Calculated properties

compound & space group & system & method & result \\
\hline
TcOsSb₄ & P2/m & double counting: fixed, kelvin: 600 & PBEsol+DMFT at 600 K with a fixed double counting, paramagnetic & band gap of the paramagnetic state from DMFT 0.0 eV; DMFT mass enhancement 1/Z 1.50; γ_DMFT per f.u. 22.3 mJ/(mol K²); largest long-time local moment (z component, paramagnetic DMFT) 0.60 μ_B; maximum root-mean-square z component of the instantaneous local moment in DMFT 1.77 μ_B \\
Cr₆Ni₁₆Si₇ & Fm3̄m & - & PBEsol+DMFT at 600 K with a fixed double counting, paramagnetic & band gap of the paramagnetic state from DMFT 0.0 eV; maximum root-mean-square z component of the instantaneous local moment in DMFT 4.13 μ_B; largest long-time local moment (z component, paramagnetic DMFT) 3.98 μ_B \\